According to r²SCAN+rVV10, defect chalcopyrite CdGa2Se4 [I-4] has an rms thermal displacement of Cd atoms parallel to c at 298 K of 0.134 angstrom, an rms thermal displacement of Cd atoms normal to the c axis at 298 K of 0.119 angstrom, an rms thermal displacement of Ga atoms parallel to c at 298 K of 0.102 angstrom, an rms thermal displacement of Ga atoms normal to the c axis at 298 K of 0.109 angstrom, an rms thermal displacement of Se atoms parallel to c at 298 K of 0.107 angstrom and an rms thermal displacement of Se atoms normal to the c axis at 298 K of 0.107 angstrom.